First-principles data

Ba$_{2}$Co$_{5}$Ge$_{4}$ (space group #12) / GAM (remark: other calculations of this phase find no net moment) / total magnetic moment 2.29 μB per formula unit
Cu$_{2}$MnSiTe$_{4}$ (space group #121) / DFT (r2SCAN) / magnetic moment per formula unit 0.00 μB
Cs$_{2}$AsF$_{5}$ (space group #63) / DFT (r2SCAN) / magnetic moment 0.00 μB/formula unit
FeNi$_{2}$MgN (space group #123) / DFT (PBEsol) (remark: another spin order may be lower) / net magnetisation 1.11 μB per formula unit
Ti2C (space group P-3m1) / DFT (r2SCAN) / magnetic moment 0.00 μB per formula unit
Tl3OI (space group R-3m) / r2SCAN+rVV10 / total spin moment per formula unit 0.00 μB
GdCu$_{2}$Si$_{2}$ (space group #139) / DFT (r2SCAN) / total magnetic moment 0.00 μB/formula unit
FeCoB$_{2}$ (space group #119) / DFT (PBEsol) / M$_{tot}$ per f.u. 1.52 μB